According to r²SCAN+rVV10, LaYP₂ (space group R-3m) has a volume per atom of 25 Å^3/atom.